Q: What does r2SCAN+rVV10 give for SnRb6Br8 in R-3?
A: The principal EFG component V_zz at the Rb site is 1.53 ×10²¹ V/m², the EFG asymmetry parameter η at the Rb site is 0.97, the absolute value of the nuclear quadrupole coupling constant of rubidium is 4.95 MHz, the highest ν_NQR(Rb) is 2.84 MHz, the principal EFG component V_zz at the Sn site is 0.68 ×10²¹ V/m² and the EFG asymmetry parameter η at the Sn site is 0.00.

Q: What does r2SCAN+rVV10 give for C18H20CdN6O8 in P-1?
A: The effective hole mass parallel to b is 2.2 mₑ and the valence-band hole effective mass at an angle of 4° to the reciprocal axis a* is 43 mₑ.